Computed values

crystal & symmetry & theory & μ$_{spin}$(Cu) [μB] \\
\hline
Tl2Ba2CaCu2O8 & I4/mmm & rev-vdW-DF2 & 0.00 \\
monoclinic Ba$_2$CuO$_6$Te & C2/m & HSE06 hybrid DFT & 0.74 \\